First-principles data

When Zn2PN3 (010) (space group Cmc21, orthorhombic) (top layer N, then Zn2P) is calculated with r²SCAN, the outer atoms move out from slab middle (N) is -0.12 Å.
We ran GGA-PBEsol on SrCu9Au4 (space group I4/mcm, tetragonal) and found that its resistivity at 300 K of a square wire 8 nm wide is 21.9 μΩ cm.
We ran r2SCAN+U on the (010) surface of SrCo(AsO4)(OH) (space group P212121, orthorhombic) (top layer O, then H and 2 O) and found that its tensile surface stress averaged over directions is 0.2 N/m.
We ran r²SCAN on Ba2Mg6ZnGa (space group R-3m, rhombohedral) and found that its states at the Fermi level per eV per atom of its element (Ba 5d) is 0.63, its states at the Fermi level per eV per atom of its element (Zn 3d) is 0.004, its states at the Fermi level per eV per atom of its element (Ga 4s) is 0.024 and its states at the Fermi level per eV per atom of its element (Ga 4p) is 0.34.
When ScIn8 (space group I4/mmm, tetragonal) is calculated with r²SCAN, the formation energy is -0.09 eV/atom.
As measured, TiCl3 (phase not stated) has a formation enthalpy of -722.1 kJ/mol, or -1.871 eV/atom (298 K). When TiCl3 (space group C2/c, monoclinic) is calculated with r2SCAN+U+rVV10, the formation energy is -1.90 eV/atom.
We ran r2SCAN+rVV10 on Rb2Re3Se6 (space group C2/c, monoclinic) and found that its electron mass (at 6° from c) is 0.92 m_e, its electron mass (at 6° from the normal to the bc plane) is 2.8 m_e and its electron mass (along b) is 8.6 m_e.
We ran GGA-PBEsol on ordered In0.5Al0.5Te (space group Cm, monoclinic) (+3% uniaxial strain along [100], other dimensions held) and found that its theoretical band gap is 0.00 eV.
We ran r²SCAN on Mg7NbO6(O2)5 (space group R3, rhombohedral) and found that its shear modulus is 76 GPa and its Young's modulus is 192 GPa.
When Y4SbPTe2 (space group P2/m) is calculated with r2SCAN+rVV10, the resistivity times mean free path along worst axis is 31.6 ×10⁻¹⁶ Ω m².
We ran r²SCAN on Pr4O4(AsO4)Br (space group P42/m, tetragonal) and found that its nearest neighbours (As–O) is 1.68 Å, its nearest neighbours (Pr–O) is 2.33 Å and its nearest neighbours (Pr–Br) is 3.40 Å.
We ran GLLB-SC on Cs2SeCl4Br2 (space group I4/mmm, tetragonal) (+3% biaxial strain in the (001) plane, other dimensions held) and found that its theoretical smallest direct gap is 3.984 eV.
We ran HSE on Cr replacing Zr (Cr_Zr) in SrZrF6 (space group Cmme, orthorhombic) and found that its transition level above valence band (+2/+1) is 0.09 eV, its transition level below conduction band (+2/+1) is 8.63 eV, its transition level above valence band (+1/0) is 1.39 eV, its transition level below conduction band (+1/0) is 7.32 eV, its transition level above valence band (0/-1) is 3.27 eV and its transition level below conduction band (0/-1) is 5.45 eV.
We ran r²SCAN on V2AuC (space group R-3m, rhombohedral) and found that its states at Fermi level with spin-orbit coupling is 0.54 per eV per atom.
When Lu2S3 (space group P21/m) is calculated with GGA-PBEsol, the highest zone-centre vibration of the computed cell is 323.1 cm⁻¹.
In the lab, Nb2O5 (amorphous) shows a band gap of 3.4 eV. When ζ-Nb2O5 is calculated with GW (G0W0@r2SCAN), the theoretical band gap is 4.17 eV.